r²SCAN predicts that Mn4GaSi3 (R3) has a conventional cell volume (hexagonal axes, Z = 3) of 297.9 Å³ and a volume per atom of 12.41 Å³.
r2SCAN+U predicts that AgNiF3 (Pmn2_1, no. 31) has a volume of the unit cell of 126.4 Å³ and a number of atoms in the cell of 10.
r²SCAN gives Pt3Cu3Ga2 (Pmmm, no. 47) a unit cell volume (8 atoms) of 108.7 Å³.
GGA-PBEsol gives ordered Hg0.5Zn0.5S0.75Se0.25 (P3m1, no. 156) a unit cell volume of 183.3 Å³ and a number of atoms in the cell of 8.
rSCAN predicts that L12 Ni3Pt has a unit cell volume (4 atoms) of 47.46 Å³ and a volume per atom of 11.87 Å³.
HSE gives Cr5B3 (I4/mcm) a unit cell volume (32 atoms) of 282.9 Å³.
GGA-PBEsol gives Ra4Nb6O13 (I4/mmm) a cell volume (Z = 2) of 662.9 Å³.
B3LYP gives Mn2ZnAs2 (P-3m1) a unit cell volume of 106.2 Å³ and a number of atoms in the cell of 5.
r²SCAN predicts that Zr6CuTe2 (P-62m) has a conventional cell volume (Z = 1) of 193.7 Å³ and a volume per atom of 21.52 Å³.
r²SCAN predicts that NiIrCuAl (F-43m, no. 216) has a unit-cell volume of 197.6 Å³ and a number of atoms in the cell of 16.
MACE-MPA-0 (machine-learned potential) predicts that Pd5PtAl2 (I4/mmm, no. 139) has a volume of the conventional unit cell (16 atoms) of 240.8 Å³.
r2SCAN+rVV10 predicts that Co2BPSe6 (P2_1/m, no. 11) has a unit cell volume (20 atoms) of 381.8 Å³ and a volume per atom of 19.09 Å³.